{"formula": "O11 Sr1 Zr5", "sg": "Cmcm", "xc": "DFT (r2SCAN)", "unit cell volume (68 atoms) [Å³]": 1004}